Simulation summary

C1 La6 Sn2 [Fm-3m] by DFT (r2SCAN) => hull distance 12 meV/atom, E_coh per atom 4.77 eV/atom, DOS(EF) 0.71 per eV per atom, bare linear specific-heat coefficient γb 15.03 mJ/(mol K²), mass per unit volume 6.65 g/cm3
Fe1 Ga3 Ge2 Zr3 [P-62m] by DFT (r2SCAN) => hull distance 110 meV/atom, E_coh per atom 4.75 eV/atom, DOS(EF) 0.53 per eV per atom, bare linear specific-heat coefficient γb 11.34 mJ/(mol K²), mass per unit volume 7.45 g/cm3
Ni5GaBi [P4/mmm] by DFT (r2SCAN) => hull distance 106 meV/atom, E_coh per atom 4.11 eV/atom, DOS(EF) 0.50 per eV per atom, bare linear specific-heat coefficient γb 8.26 mJ/(mol K²), mass per unit volume 10.1 g/cm3, formation energy with SOC -0.034 eV/atom
As2 Pd1 Sb1 [C2/m] by DFT (r2SCAN) => hull distance 92 meV/atom, E_coh per atom 3.26 eV/atom, DOS(EF) 0.34 per eV per atom, bare linear specific-heat coefficient γb 3.16 mJ/(mol K²), mass per unit volume 7.51 g/cm3, formation energy with SOC -0.164 eV/atom
Ag1 Mn1 Te2 [P2₁/m] by r2SCAN+rVV10 => hull distance 49 meV/atom, E_coh per atom 3.19 eV/atom, DOS(EF) 0.39 per eV per atom, bare linear specific-heat coefficient γb 3.72 mJ/(mol K²), mass per unit volume 6.67 g/cm3, formation energy with SOC -0.274 eV/atom
Ga1 In6 Sn5 [Immm] by DFT (r2SCAN) => hull distance 94 meV/atom, E_coh per atom 2.70 eV/atom, DOS(EF) 0.40 per eV per atom, bare linear specific-heat coefficient γb 11.3 mJ/(mol K²), mass per unit volume 7.00 g/cm3, formation energy with SOC 0.095 eV/atom
Nb14IrPd [Cmmm] by DFT (r2SCAN) => hull distance 36 meV/atom, E_coh per atom 6.47 eV/atom, DOS(EF) 0.91 per eV per atom, bare linear specific-heat coefficient γb 34.4 mJ/(mol K²), mass per unit volume 9.49 g/cm3, formation energy with SOC -0.145 eV/atom
Au2 Cs1 Pu1 Sb2 [P-3m1] by r2SCAN+rVV10 => hull distance 0.0 meV/atom, E_coh per atom 3.63 eV/atom, DOS(EF) 0.07 per eV per atom, bare linear specific-heat coefficient γb 1.02 mJ/(mol K²), mass per unit volume 9.18 g/cm3, formation energy with SOC -0.669 eV/atom
O5 Sr2 Ti2 [Cmmm] by r2SCAN+U => hull distance 79 meV/atom, DOS(EF) 0.013 per eV per atom, bare linear specific-heat coefficient γb 0.27 mJ/(mol K²), mass per unit volume 4.89 g/cm3
LaGdIr2P2O2 [P4mm] by DFT (r2SCAN) => hull distance 3 meV/atom, E_coh per atom 6.48 eV/atom, DOS(EF) 0.24 per eV per atom, bare linear specific-heat coefficient γb 4.56 mJ/(mol K²), mass per unit volume 9.66 g/cm3, formation energy with SOC -2.139 eV/atom
Rh2 Sr3 Zn4 [C2/m] by DFT (r2SCAN) => hull distance 53 meV/atom, E_coh per atom 2.79 eV/atom, DOS(EF) 0.46 per eV per atom, bare linear specific-heat coefficient γb 9.72 mJ/(mol K²), mass per unit volume 5.67 g/cm3
Fe3 Ta1 [R3m] by DFT (r2SCAN) => hull distance 1 meV/atom, E_coh per atom 5.55 eV/atom, DOS(EF) 0.71 per eV per atom, bare linear specific-heat coefficient γb 6.68 mJ/(mol K²), mass per unit volume 11.03 g/cm3, formation energy with SOC -0.065 eV/atom
Fe10 Sc1 Y1 [Pmmm] by DFT (r2SCAN) => hull distance 59 meV/atom, E_coh per atom 4.56 eV/atom, DOS(EF) 0.74 per eV per atom, bare linear specific-heat coefficient γb 21.0 mJ/(mol K²), mass per unit volume 6.62 g/cm3
Ir1 Mg2 Zn2 [C2/c] by DFT (r2SCAN) => hull distance 102 meV/atom, E_coh per atom 2.99 eV/atom, DOS(EF) 0.38 per eV per atom, bare linear specific-heat coefficient γb 4.50 mJ/(mol K²), mass per unit volume 7.95 g/cm3, formation energy with SOC -0.284 eV/atom
Mg2Rh6C [Fm-3m] by DFT (r2SCAN) => hull distance 0.0 meV/atom, E_coh per atom 5.14 eV/atom, DOS(EF) 0.61 per eV per atom, bare linear specific-heat coefficient γb 12.96 mJ/(mol K²), mass per unit volume 9.27 g/cm3
Nb1 Ni1 Se2 [P2₁/c] by r2SCAN+rVV10 => hull distance 64 meV/atom, E_coh per atom 4.99 eV/atom, DOS(EF) 0.29 per eV per atom, bare linear specific-heat coefficient γb 2.68 mJ/(mol K²), mass per unit volume 6.63 g/cm3
Ca2 In2 Mg15 [R-3m] by DFT (r2SCAN) => hull distance 57 meV/atom, E_coh per atom 1.90 eV/atom, DOS(EF) 0.34 per eV per atom, bare linear specific-heat coefficient γb 15.2 mJ/(mol K²), mass per unit volume 2.39 g/cm3
Al1 Ga6 Sc1 [P4/mmm] by DFT (r2SCAN) => hull distance 101 meV/atom, E_coh per atom 3.24 eV/atom, DOS(EF) 0.38 per eV per atom, bare linear specific-heat coefficient γb 7.12 mJ/(mol K²), mass per unit volume 5.95 g/cm3
B1 Pd2 Pt4 Y2 [I4/mmm] by DFT (r2SCAN) => hull distance 0.0 meV/atom, E_coh per atom 6.06 eV/atom, DOS(EF) 0.45 per eV per atom, bare linear specific-heat coefficient γb 9.54 mJ/(mol K²), mass per unit volume 13.41 g/cm3, formation energy with SOC -0.992 eV/atom
Au1 In2 Se4 [I-4] by r2SCAN+rVV10 => hull distance 120 meV/atom, E_coh per atom 3.23 eV/atom, DOS(EF) 0.77 per eV per atom, bare linear specific-heat coefficient γb 12.74 mJ/(mol K²), mass per unit volume 6.52 g/cm3, formation energy with SOC -0.387 eV/atom
Ag2 Se6 Sn3 Y1 [C2/m] by r2SCAN+rVV10 => hull distance 60 meV/atom, E_coh per atom 3.80 eV/atom, DOS(EF) 0.31 per eV per atom, bare linear specific-heat coefficient γb 8.8 mJ/(mol K²), mass per unit volume 6.38 g/cm3, formation energy with SOC -0.688 eV/atom
B1 Ru1 Ta1 [Pbam] by DFT (r2SCAN) => hull distance 0.0 meV/atom, E_coh per atom 7.50 eV/atom, DOS(EF) 0.51 per eV per atom, bare linear specific-heat coefficient γb 3.60 mJ/(mol K²), mass per unit volume 13.43 g/cm3, formation energy with SOC -0.686 eV/atom
GdPd2O4 [I41/a] by DFT (r2SCAN) => hull distance 0.0 meV/atom, E_coh per atom 5.13 eV/atom, DOS(EF) 0.46 per eV per atom, bare linear specific-heat coefficient γb 7.49 mJ/(mol K²), mass per unit volume 8.53 g/cm3
F12 K6 Zn1 [R-3] by DFT (r2SCAN) => hull distance 50 meV/atom, E_coh per atom 3.20 eV/atom, DOS(EF) 0.57 per eV per atom, bare linear specific-heat coefficient γb 25.5 mJ/(mol K²), mass per unit volume 2.53 g/cm3